First-principles data

[r²SCAN+rVV10] Ag (111) (Fm-3m)/HgCdO2 (11-1) (C2/m) junction: minimum distance across the interface d_min = 2.32 angstrom, interfacial dipole shift = 0.122 eV
[r²SCAN+rVV10] Al (100) (Fm-3m)/SiS2 (010) (Ibam) junction: minimum distance across the interface d_min = 3.36 angstrom, interfacial dipole shift = 0.19 eV
[r²SCAN+rVV10] GeSb2Te4 (0001) (R-3m)/SiC (100) (F-43m) junction, coincidence cell 2: minimum distance across the interface d_min = 2.07 angstrom, interfacial dipole shift = -1.23 eV
[r²SCAN+rVV10] Fd-3m LaRu2(110) on F-43m InAs(110): minimum distance across the interface d_min = 2.42 angstrom, interfacial dipole shift = -0.712 eV
[r²SCAN+rVV10] HfSiS (001) (P4/nmm)/LaCuOS (001) (P4/nmm) junction: minimum distance across the interface d_min = 2.24 angstrom, interfacial dipole shift = 0.33 eV
[r²SCAN+rVV10] PtO2 (110) (Pnnm)/InGaSb2 (001) (P-4m2) [zincblende (100)] junction: minimum distance across the interface d_min = 1.97 angstrom
[r²SCAN+rVV10] Fm-3m Ir2P(100) on Pm-3m RbCaF3(100): minimum distance across the interface d_min = 2.38 angstrom, interfacial dipole shift = 2.98 eV
[r²SCAN+rVV10] Pmmn CuTe(001) on Fm-3m KBr(110), fit 3: minimum distance across the interface d_min = 3.55 angstrom, interfacial dipole shift = 0.146 eV
[r²SCAN+rVV10] C (0001) (P6_3/mmc)/ZnPtF6 (12-32) (R-3) junction: minimum distance across the interface d_min = 2.75 angstrom, interfacial dipole shift = -2.45 eV
[r²SCAN+rVV10] Fm-3m YH2(111) on R-3m Al4C3(0001): minimum distance across the interface d_min = 1.81 angstrom, interfacial dipole shift = -0.0410 eV
[r²SCAN+rVV10] Pt2Si (112) (I4/mmm)/Y2Ti2O7 (110) (Fd-3m) junction: minimum distance across the interface d_min = 1.72 angstrom, interfacial dipole shift = 2.11 eV
[r²SCAN+rVV10] Pm-3m Fe4N(100) on C2/c Y2MoO6(100): minimum distance across the interface d_min = 1.83 angstrom, interfacial dipole shift = 0.02 eV
[r²SCAN+rVV10] Fm-3m ZrN(100) on P42/mnm MgF2(100): minimum distance across the interface d_min = 2.28 angstrom, interfacial dipole shift = -1.34 eV
[r²SCAN+rVV10] HfB2 (11-20) (P6/mmm)/AlN (11-20) (P6_3mc) junction, coincidence cell 3: minimum distance across the interface d_min = 1.67 angstrom, interfacial dipole shift = 1.72 eV
[r²SCAN+rVV10] Hf3AlN (021) (Cmcm)/BaS3 (001) (P-42_1m) junction: minimum distance across the interface d_min = 2.21 angstrom, interfacial dipole shift = -0.121 eV
[r²SCAN+rVV10] WTe2 (001) (Pmn2_1)/FeP2 (010) (Pnnm) junction, coincidence cell 2: minimum distance across the interface d_min = 3.30 angstrom, interfacial dipole shift = -0.597 eV
[r²SCAN+rVV10] PdTe (0001) (P6_3/mmc)/ZrO2 (101) (P4_2/nmc) junction: minimum distance across the interface d_min = 2.16 angstrom, interfacial dipole shift = 0.212 eV
[r²SCAN+rVV10] TaB2 (0001) (P6/mmm)/AlGa3N4 (010) (Cm) [wurtzite (11-20)] junction: minimum distance across the interface d_min = 2.11 angstrom, interfacial dipole shift = 1.08 eV
[r²SCAN+rVV10] V2AlC (0001) (P6_3/mmc)/BaGeO3 (001) (P2_12_12_1) junction: minimum distance across the interface d_min = 1.90 angstrom, interfacial dipole shift = 2.69 eV
[r²SCAN+rVV10] Ti5Si4 (001) (P4_12_12)/SiC (100) (F-43m) junction: minimum distance across the interface d_min = 1.89 angstrom
[r²SCAN+rVV10] Li (110) (Im-3m)/AlN (10-10) (P6_3mc) junction: minimum distance across the interface d_min = 1.91 angstrom, interfacial dipole shift = -0.585 eV
[r²SCAN+rVV10] Cmcm YGe3(010) on F-43m CdSe(100): minimum distance across the interface d_min = 2.75 angstrom, interfacial dipole shift = -1.34 eV
[r²SCAN+rVV10] SiO2 (10-10) (P3_221)/InPS4 (100) (I-4) junction: minimum distance across the interface d_min = 2.07 angstrom
[r²SCAN+rVV10] I41md NbAs(001) on C2 Ni5Ge3(110): minimum distance across the interface d_min = 2.36 angstrom
[r²SCAN+rVV10] Ti (10-10) (P6_3/mmc)/AlN (11-20) (P6_3mc) junction, coincidence cell 2: minimum distance across the interface d_min = 1.90 angstrom, interfacial dipole shift = -0.102 eV
[r²SCAN+rVV10] P6/mmm LaCu2(10-11) on P63/mmc InGaO3(11-20): minimum distance across the interface d_min = 1.97 angstrom, interfacial dipole shift = -0.897 eV
[r²SCAN+rVV10] R-3c LaAlO3(01-12) on Pm-3m SrTiO3(100), fit 3: minimum distance across the interface d_min = 1.77 angstrom
[r²SCAN+rVV10] I4/mcm Mo5Si3(100) on Fd-3m C(100), fit 2: minimum distance across the interface d_min = 1.88 angstrom, interfacial dipole shift = -1.20 eV
[r²SCAN+rVV10] ZrTe3 (001) (P2_1/m)/PbZrO3 (001) (Pbam) junction: minimum distance across the interface d_min = 3.30 angstrom, interfacial dipole shift = -0.16 eV
[r²SCAN+rVV10] Imm2 Cu2SnTe3(010) on I-42m Cu2CdGeTe4(110): minimum distance across the interface d_min = 2.50 angstrom, interfacial dipole shift = -0.145 eV
[r²SCAN+rVV10] TaN (10-10) (P-6m2)/FeAs2 (101) (Pnnm) junction: minimum distance across the interface d_min = 1.98 angstrom, interfacial dipole shift = 0.89 eV
[r²SCAN+rVV10] NiGe (101) (Pnma)/YOF (0001) (R-3m) junction: minimum distance across the interface d_min = 2.37 angstrom, interfacial dipole shift = 0.53 eV